* AgLiAl2O4 [No. 187]: r2SCAN+D4 unit cell volume 82.10 Å³, number of formula units Z 1